Simulation summary

DFT (r2SCAN) gives Mg6ZnSn (space group P4/mmm) a reflectance (λ = 450 nm) of 77 %, a reflectance (λ = 550 nm) of 78 %, a reflectance (λ = 633 nm) of 77 % and a reflectance (λ = 650 nm) of 79 %.
DFT (r2SCAN) gives WCrSi2 (space group P4mm) a reflectance (λ = 450 nm) of 48 %, a reflectance (λ = 550 nm) of 55 %, a reflectance (λ = 633 nm) of 55 % and a reflectance (λ = 650 nm) of 55 %.
DFT (r2SCAN) gives the lanthanum rhodium bismuth antimonide La3Rh4Bi2Sb2 (space group P-3m1, no. 164) a reflectance (λ = 450 nm) of 47 %, a reflectance (λ = 550 nm) of 49 %, a reflectance (λ = 633 nm) of 48 % and a reflectance (λ = 650 nm) of 51 %.
DFT (r2SCAN) predicts that Ba3Ir4In4 (space group I-43m) has a reflectance (λ = 450 nm) of 41 %, a reflectance (λ = 550 nm) of 39 %, a reflectance (λ = 633 nm) of 49 % and a reflectance (λ = 650 nm) of 49 %.
DFT (r2SCAN) gives the Ti-Au-Zn compound TiAu2Zn (space group Fm-3m, no. 225) a reflectance (λ = 450 nm) of 46 %, a reflectance (λ = 550 nm) of 38 %, a reflectance (λ = 633 nm) of 42 % and a reflectance (λ = 650 nm) of 44 %.
DFT (r2SCAN) gives Y2Rh3PtIn2 (space group P3m1) a reflectance (λ = 450 nm) of 51 %, a reflectance (λ = 550 nm) of 57 %, a reflectance (λ = 633 nm) of 59 % and a reflectance (λ = 650 nm) of 59 %.
DFT (r2SCAN) gives the Ta-Mo-Pt compound Ta3Mo2Pt (space group P4/mmm, no. 123) a reflectance (λ = 450 nm) of 57 %, a reflectance (λ = 550 nm) of 64 %, a reflectance (λ = 633 nm) of 65 % and a reflectance (λ = 650 nm) of 64 %.
DFT (r2SCAN) gives TiFe2Ir (space group F-43m) a reflectance (λ = 450 nm) of 52 %, a reflectance (λ = 550 nm) of 56 %, a reflectance (λ = 633 nm) of 54 % and a reflectance (λ = 650 nm) of 55 %.
DFT (r2SCAN) predicts that the Mg-Pt-Ag compound Mg5Pt2Ag (space group Pbam, no. 55) has a reflectance (λ = 450 nm) of 67 %, a reflectance (λ = 550 nm) of 80 %, a reflectance (λ = 633 nm) of 84 % and a reflectance (λ = 650 nm) of 84 %.
DFT (r2SCAN) gives TaCuAu2 (space group P4mm) a reflectance (λ = 450 nm) of 48 %, a reflectance (λ = 550 nm) of 54 %, a reflectance (λ = 633 nm) of 62 % and a reflectance (λ = 650 nm) of 62 %.
DFT (r2SCAN) predicts that the yttrium ruthenium rhodium silicide Y2Ru3RhSi4 (space group P-4m2, no. 115) has a reflectance (λ = 450 nm) of 42 %, a reflectance (λ = 550 nm) of 47 %, a reflectance (λ = 633 nm) of 48 % and a reflectance (λ = 650 nm) of 47 %.
DFT (r2SCAN) gives ordered Sr0.5Ca0.5La (space group R3m, no. 160) a reflectance (λ = 450 nm) of 60 %, a reflectance (λ = 550 nm) of 59 %, a reflectance (λ = 633 nm) of 60 % and a reflectance (λ = 650 nm) of 61 %.
DFT (r2SCAN) predicts that NiAs-type CrSb (space group P63/mmc) has a reflectance (λ = 450 nm) of 48 %, a reflectance (λ = 550 nm) of 51 %, a reflectance (λ = 633 nm) of 48 % and a reflectance (λ = 650 nm) of 48 %.
DFT (r2SCAN) gives L12 Pd3Cu a reflectance (λ = 450 nm) of 65 %, a reflectance (λ = 550 nm) of 68 %, a reflectance (λ = 633 nm) of 69 % and a reflectance (λ = 650 nm) of 70 %.
r2SCAN+rVV10 predicts that BaSrRh2Si2 (space group P4mm) has a reflectance (λ = 450 nm) of 30 %, a reflectance (λ = 550 nm) of 41 %, a reflectance (λ = 633 nm) of 43 % and a reflectance (λ = 650 nm) of 45 %.
r2SCAN+rVV10 gives Y2SnTe (space group R-3m) a reflectance (λ = 450 nm) of 35 %, a reflectance (λ = 550 nm) of 38 %, a reflectance (λ = 633 nm) of 39 % and a reflectance (λ = 650 nm) of 40 %.